{"formula": "LiTiO2", "sg": "No. 141", "case": "in the unit cell of LiInO2", "xc": "GGA-PBEsol", "calculated band gap [eV]": 0.00}
{"formula": "Li3Ni4BeAl6", "sg": "R-3m", "xc": "r2SCAN meta-GGA", "calculated band gap [eV]": 0.00}
{"formula": "Na6O(SO3)(SO4)", "sg": "No. 156", "xc": "HSE06 hybrid DFT", "calculated band gap [eV]": 4.44}
{"formula": "LiPt2Zn", "sg": "No. 160", "xc": "r2SCAN meta-GGA", "calculated band gap [eV]": 0.00}
{"formula": "rhombohedral BaTiO3", "sg": "No. 160", "case": "at 2.5 GPa", "xc": "GLLB-SC", "calculated band gap [eV]": 4.19, "measured": "BaTiO3 (perovskite): band gap = 3.2 eV (approximate, undoped)"}
{"formula": "zinc-blende ZnS", "sg": "No. 216", "xc": "HSE03", "calculated band gap [eV]": 3.24, "measured": "band gap = 3.6 eV (β, 0 K)"}
{"formula": "CaOs2Al2B", "sg": "No. 123", "xc": "r2SCAN+rVV10", "calculated band gap [eV]": 0.00}
{"formula": "C1b MnNiSb", "xc": "r2SCAN+rVV10", "calculated band gap [eV]": 0.00, "measured": "band gap = 0 eV (C1_b half-Heusler, metallic, no gap)"}